First-principles data

r2SCAN with HSE06 band edges gives cadmium-site thulium (Tm_Cd) in CdGeAsP [Cc] (under the most favorable growth conditions for the defect) (remark: further charges may be stable) a charge-state +1 formation energy (E_F at the VB maximum) of 1.30 eV and a charge-state 0 formation energy (E_F at the VB maximum) of 2.32 eV.
r2SCAN+rVV10 with HSE06 band edges gives Sr vacancy in rock-salt SrTe [Fm-3m] (in the growth that favours it most) a charge-state -1 formation energy (E_F at the VB maximum) of 2.87 eV and a charge-state -2 formation energy (E_F at the VB maximum) of 3.66 eV.